DFT results

A random solid solution of HgxMg1−xS (x = 0.745) (F-43m, No. 216) was studied in DFT-HSE06, where its computed band gap with SOC equals 1.14 eV and its computed bowing parameter b of the energy gap equals 1.29 eV. Cs4Te3SeS2(11-2) surface (P1, No. 1) was studied in r2SCAN+rVV10, where its surface energy per unit area equals 0.30 J m-2. TaRu3(10-11) surface (R-3m, No. 166) (a half-occupied layer of Ru termination above 2 Ru and TaRu) was studied in DFT-r2SCAN, where its average surface stress (f_xx + f_yy)/2 (positive in tension) equals 3.0 N/m. Within DFT-r2SCAN, ZrCu6In6 (Immm) is found to have a mean interband ε″ (800–2500 nm) of 38.